tetragonal Pt5InSi(001) slab (space group P4/mmm, tetragonal), outermost layer PtIn, subsurface 2 Pt by r²SCAN -> WF 4.69 eV
cubic Cr2Ir (space group Fd-3m, cubic) by r²SCAN -> imaginary part of the interband dielectric function at 3 eV 21, imaginary part of the interband dielectric function at 5 eV 13
hexagonal Ca2Mg3Cd (space group P6_3/mmc, hexagonal) by r²SCAN -> imaginary part of the interband dielectric function at 3 eV 4.9, imaginary part of the interband dielectric function at 5 eV 3.2
orthorhombic Ni4GeSi (space group Pnma, orthorhombic) by r²SCAN -> atomic volume 11.4 Å³ per atom
monoclinic Hg5SeTe4 (space group Cm, monoclinic) by PBEsol (remark: doubtful: it relaxed to a cell whose proportions differ from the given one's by over 8%) -> elastic stiffness coefficient c44 10.11 GPa, Poisson's ratio (Hill) 0.362, longitudinal wave speed cL in a polycrystal 2.767 km s⁻¹, speed of sound (shear waves, polycrystal) 1.286 km s⁻¹, elastic-constant Debye temperature TD 133.9 K
tetragonal Rb4KNp3O12 (space group I4/mmm, tetragonal) by r²SCAN+U -> Np 5f orbital occupancy per atom 3.6, centroid of the occupied Np 5f PDOS (E_VBM = 0) -1.58 eV, O 2p orbital occupancy per atom 4.6, centroid of the occupied O 2p PDOS (E_VBM = 0) -2.05 eV
La2Ni7 (space group R-3m), (01-12) surface, ending in Ni over 2 Ni by r²SCAN -> WF 3.88 eV
triclinic C19H14O3 (space group P-1, triclinic) by r²SCAN -> r2SCAN gap without SOC 2.54 eV
tetragonal TiAlN2 (001) [rock salt (100)]/rhombohedral B6As (10-11) junction by r²SCAN+rVV10 -> shortest interatomic distance across the interface 2.15 Å, interface dipole barrier -2.67 eV
monoclinic Ba2InBiO (space group P2_1/m, monoclinic), at 300 K by r²SCAN+rVV10 -> median phonon mean free path for heat conduction 25 nm, median vg (heat carriers) 1.6 km s⁻¹, τ_median of heat-conducting phonons 16 ps
Sc2IrAl (space group P4/mmm), neutral Sc-on-Al antisite, 32-atom cell by PBEsol -> density of states N(E) averaged over approximately EF ± 0.4 eV 0.654 states/eV per atom
monoclinic AuPO4 (space group C2/c, monoclinic) by AFQMC on cohesion (against r²SCAN) -> ΔE_coh (AFQMC − DFT) -0.10 eV/atom
cubic Co2CrIn (space group Fm-3m, cubic) by r²SCAN (remark: metallic, and in good metals electrons carry most of the heat) -> ratio of bulk to shear moduli (K/G) 1.86, vl 5.06 km s⁻¹, shear-wave speed cs 2.83 km s⁻¹, mean sound velocity vm 3.15 km s⁻¹, TD 392 K, glass limit of κ_lat 1.0 W/mK
TiCoNiAl (space group F-43m) by PBEsol+SOC -> density of states N(E) averaged over approximately EF ± 0.4 eV 0.835 states/eV per atom, maximum absolute site-resolved orbital moment m_orb 0.017 Bohr magnetons
Bi4Si3O12 (space group I-43d) by r²SCAN -> maximum Pockels coefficient r_max 0.48 pm/V, max. electro-optic FOM (n³r) 3.73 pm/V, maximum n³r/ε with ε along the applied field 0.24 pm/V, refractive index (RI) 1.985 [expt.: refractive index 2.05 (eulytine, at 589 nm)]
trigonal BaMg2N2 (space group P-3m1, trigonal) by r²SCAN -> net magnetization 0.00 μ_B/atom